Crystal; Symmetry; Method; Hyperbolic window width [eV]; Average interband ε₂ between 800 and 2500 nm
Zn11LaGe; C2/m, #12; DFT (r2SCAN); 0.00; 58
Ni8Mg3Y; R3m, #160; DFT (r2SCAN); 0.00; 45
Al3AgLa12; P4/mmm, #123; DFT (r2SCAN); 0.00; 48
AlCu4Y5; P4/mmm, #123; DFT (r2SCAN); 0.00; 33
ZnNi3B; Pmma, #51; DFT (r2SCAN); 0.00; 42
YRu2; P63/mmc; DFT (r2SCAN); 0.00; 54
LaMg2In3; P63/mmc; DFT (r2SCAN); 0.00; 50
LaPdCuAl; R3m; DFT (r2SCAN); 0.00; 29
Al3Ag5; P-1, #2; DFT (r2SCAN); 0.00; 36
Sr3Rh7Si2; R-3m; DFT (r2SCAN); 0.00; 54
TaBa3Li2O6; P-3m1, #164; DFT (r2SCAN); 0.54; 0.91
PdRuZr2; P4/mmm, #123; DFT (r2SCAN); 0.00; 32
Mg2B; R3m; DFT (r2SCAN); 0.43; 45
Ga2Pt4La3; C2/m, #12; DFT (r2SCAN); 0.00; 36
SnInMg4; P4/mmm, #123; DFT (r2SCAN); 0.00; 9.5
GaCuPdLa; R3m, #160; DFT (r2SCAN); 0.00; 33
Zn4Mg; Cmcm, #63; DFT (r2SCAN); 0.00; 91
Au2PtMg6; Immm, #71; DFT (r2SCAN); 0.00; 27
Ni2Co3; R-3m, #166; DFT (r2SCAN); 0.00; 40
Pd6Ca2Te; C2/m, #12; DFT (r2SCAN); 0.00; 29
V2SrSbO8; C2/m, #12; r²SCAN+U; 0.49; 2.7
Cu4Ca4Si3; Cmcm, #63; DFT (r2SCAN); 0.00; 25
PdIrSc2; P4/mmm, #123; DFT (r2SCAN); 0.00; 29
Al3Au2Ca2; C2/m, #12; DFT (r2SCAN); 0.00; 31
SnInO2; R-3m, #166; DFT (r2SCAN); 2.18; 5.9
AlEr2; Pnma, #62; DFT (r2SCAN); 0.00; 37
Zn2RuLa6; Amm2, #38; DFT (r2SCAN); 0.00; 59
GaZn2PdCa; Imm2, #44; DFT (r2SCAN); 0.00; 36
Cu5ZnP; P4/mmm; DFT (r2SCAN); 0.00; 27
Y2Pt5Cu2Au; P4/mbm; DFT (r2SCAN); 0.00; 42
BiCa2; P4/nmm, #129; r²SCAN+rVV10; 0.02; 3.8